Calculated properties

Q: What does r2SCAN+rVV10 give for Mn incorporated on the Au sublattice (Mn_Au) in A15 AuTa3 (site fraction 1/8)?
A: The electronic DOS in a window of about ±0.4 eV centered on the Fermi energy is 0.974 states/eV per atom.

Task: estimate the WC result for Mo substituting for Sc (8-fold site) in Sc5Ge3 in P63/mcm (1 in 20).
Answer: electronic DOS in a window of about ±0.4 eV centered on the Fermi energy 0.693 states/eV per atom

Task: estimate the HSE06 result for a neutral Hf-site vacancy (V_Hf) in Bi2NiZr3Hf3 in P31m (27 atoms per supercell).
Answer: electronic DOS in a window of about ±0.4 eV centered on the Fermi energy 0.548 states/eV per atom

Task: estimate the GGA-PBEsol result for Ir2Ti6Ta3Hf in R3m.
Answer: electronic DOS in a window of about ±0.4 eV centered on the Fermi energy 0.903 states/eV per atom, polycrystalline shear modulus in the Voigt-Reuss-Hill approximation 74.25 GPa, VRH Young's modulus 195.7 GPa, ω_max(Γ) of the simulation cell 412.6 cm-1, mixing energy relative to Ta2Ti3Ir and Hf2Ti3Ir in the R-3m structure 2.436 meV per atom and ν_VRH 0.318

Q: What does HSE06 give for LaAu2ZnCd in F222?
A: The electronic DOS in a window of about ±0.4 eV centered on the Fermi energy is 0.437 states/eV per atom, the ω_max(Γ) of the simulation cell is 160.9 cm-1 and the mixing energy relative to LaAu2Zn2 and LaAu2Cd2 in the I4/mmm structure is 16.29 meV per atom.

Task: estimate the GGA-PBEsol result for Y substituting for Ba in Ba2Ag3Sn5 in C222 (1 in 6).
Answer: electronic DOS in a window of about ±0.4 eV centered on the Fermi energy 0.418 states/eV per atom

Task: estimate the r²SCAN result for IrMoTaMn in P42/mmc (remark: doubtful).
Answer: electronic DOS in a window of about ±0.4 eV centered on the Fermi energy 0.490 states/eV per atom, spin polarization near the Fermi level 51.96 %, maximum spin magnetic moment on a single atom 3.659 μB, atomic orbital magnetic moment (most magnetic element) 0.057 μB and energy difference ΔE with respect to the F-43m ordered configuration -51.54 meV per atom

Task: estimate the TPSS result for a neutral As-site vacancy (V_As) in Ga2NAs in R3m (28 atoms per supercell).
Answer: electronic DOS in a window of about ±0.4 eV centered on the Fermi energy 0.100 states/eV per atom

Task: estimate the GGA-PBEsol result for Co3FeTi12 in C2/m ((001) in-plane biaxial strain of -3%, no out-of-plane cell relaxation).
Answer: electronic DOS in a window of about ±0.4 eV centered on the Fermi energy 1.110 states/eV per atom, strain energy 30.92 meV per atom and ⟨σ∥⟩ (tension positive) -11.37 GPa

Q: What does TM give for SnPdBaSi2 in I4mm?
A: The electronic DOS in a window of about ±0.4 eV centered on the Fermi energy is 0.350 states/eV per atom.

Task: estimate the r2SCAN+rVV10 result for Mo3HfSe2Te6 in P3m1 ([0001] axis strained uniaxially by +1.2%).
Answer: electronic DOS in a window of about ±0.4 eV centered on the Fermi energy 0.210 states/eV per atom

Q: What does r²SCAN give for Al6CuRu5 in Cmmm?
A: The electronic DOS in a window of about ±0.4 eV centered on the Fermi energy is 0.529 states/eV per atom.

Task: estimate the HSE06 result for Mg2Mo2TiZrC2 in P3m1 (SL with (m, n) = (2, 2)).
Answer: electronic DOS in a window of about ±0.4 eV centered on the Fermi energy 0.524 states/eV per atom

Task: estimate the GGA-PBEsol result for Al incorporated on the Cr sublattice (Al_Cr) in AlB2-type chromium diboride (12.5% Al doping).
Answer: electronic DOS in a window of about ±0.4 eV centered on the Fermi energy 0.622 states/eV per atom, spin polarization near the Fermi level 41.43 %, M_tot per cell 6.898 μB and maximum spin magnetic moment on a single atom 1.090 μB

Task: estimate the r²SCAN result for a neutral La-on-Sc antisite (next to 12 Al and 4 Sc) in LaSc3Al8 in Cm (36-atom cell).
Answer: electronic DOS in a window of about ±0.4 eV centered on the Fermi energy 0.538 states/eV per atom

Task: estimate the SCAN result for AgCu3Ti2 in P-6m2.
Answer: electronic DOS in a window of about ±0.4 eV centered on the Fermi energy 0.654 states/eV per atom

Q: What does r²SCAN give for Ga2Al2Co2Mn in P4mm (remark: doubtful)?
A: The electronic DOS in a window of about ±0.4 eV centered on the Fermi energy is 0.428 states/eV per atom, the spin polarization near the Fermi level is -5.34 % and the maximum spin magnetic moment on a single atom is 2.834 μB.

Task: estimate the r2SCAN+SOC result for Mn incorporated on the Si sublattice (Mn_Si) in A15 Nb3Si in Pm-3n (25% Mn doping).
Answer: electronic DOS in a window of about ±0.4 eV centered on the Fermi energy 0.856 states/eV per atom

Task: estimate the r²SCAN result for Ni3Ti2Sc in P4/mmm.
Answer: electronic DOS in a window of about ±0.4 eV centered on the Fermi energy 0.938 states/eV per atom

Task: estimate the SCAN+rVV10 result for a neutral S antisite on the Sn site (S_Sn) in SnSrS2F in P4/nmm (40 atoms per supercell).
Answer: electronic DOS in a window of about ±0.4 eV centered on the Fermi energy 0.213 states/eV per atom

Q: What does r²SCAN give for Fe2RuSr3O9 in P-3m1 ((11-20) plane strained biaxially by +1%)?
A: The electronic DOS in a window of about ±0.4 eV centered on the Fermi energy is 0.183 states/eV per atom, the spin polarization near the Fermi level is 15.78 %, the maximum spin magnetic moment on a single atom is 3.655 μB, the strain energy is 1.789 meV per atom and the ⟨σ∥⟩ (tension positive) is 2.839 GPa.

Task: estimate the r²SCAN result for a neutral Co-site vacancy (V_Co) (site 3 of 5) in Co3Nb in P3m1 (36 atoms per supercell) (remark: not the ground state).
Answer: electronic DOS in a window of about ±0.4 eV centered on the Fermi energy 1.094 states/eV per atom, spin polarization near the Fermi level -29.88 %, M_tot per cell 43.15 μB and maximum spin magnetic moment on a single atom 1.839 μB

Q: What does GGA-PBEsol give for Al6PtRu5 in C2/m (remark: doubtful: it relaxed to a cell whose proportions differ from the given one's by over 8%)?
A: The electronic DOS in a window of about ±0.4 eV centered on the Fermi energy is 0.631 states/eV per atom, the polycrystalline shear modulus in the Voigt-Reuss-Hill approximation is 115.8 GPa, the VRH Young's modulus is 295.5 GPa, the ω_max(Γ) of the simulation cell is 358.0 cm-1, the mixing energy relative to RuAl and PtAl in the Pm-3m structure is -66.06 meV per atom and the ν_VRH is 0.276.

Q: What does vdW-DF-cx give for a neutral Pd antisite on the Al site (Pd_Al) (8-fold site) in Al6CuPd5 in P2/m (24 atoms per supercell)?
A: The electronic DOS in a window of about ±0.4 eV centered on the Fermi energy is 0.296 states/eV per atom.

Q: What does GGA-PBEsol give for In4AgCd3Sr4 in Pm?
A: The electronic DOS in a window of about ±0.4 eV centered on the Fermi energy is 0.455 states/eV per atom, the polycrystalline shear modulus in the Voigt-Reuss-Hill approximation is 24.45 GPa, the VRH Young's modulus is 61.40 GPa, the ω_max(Γ) of the simulation cell is 152.4 cm-1, the mixing energy relative to SrAgIn and SrCdIn in the Imm2 structure is -2.573 meV per atom and the ν_VRH is 0.256.

Task: estimate the LDA result for Bi substituting for Sb in Ni2Sn2Sb in P-1 (1 in 6).
Answer: electronic DOS in a window of about ±0.4 eV centered on the Fermi energy 0.455 states/eV per atom

Q: What does AM05+SOC give for PtRu in Pmma (constrained to the FePt lattice)?
A: The electronic DOS in a window of about ±0.4 eV centered on the Fermi energy is 1.368 states/eV per atom.

Task: estimate the r2SCAN+D3(BJ) result for In4SSe2Te3 in Cm.
Answer: electronic DOS in a window of about ±0.4 eV centered on the Fermi energy 0.118 states/eV per atom

Q: What does AM05 give for Si5S6 in C2/m (+1.6% strain along [100], no Poisson relaxation)?
A: The electronic DOS in a window of about ±0.4 eV centered on the Fermi energy is 0.304 states/eV per atom.

Task: estimate the GGA-PBEsol result for SrPF in Cmcm (remark: doubtful: it relaxed to a cell whose proportions differ from the given one's by over 8%).
Answer: electronic DOS in a window of about ±0.4 eV centered on the Fermi energy 0.148 states/eV per atom

Task: estimate the GGA-PBEsol result for In2AgCa3 in P4/mmm.
Answer: electronic DOS in a window of about ±0.4 eV centered on the Fermi energy 0.531 states/eV per atom

Task: estimate the r2SCAN+D3(BJ) result for Ru6Ti5As in Immm.
Answer: electronic DOS in a window of about ±0.4 eV centered on the Fermi energy 0.488 states/eV per atom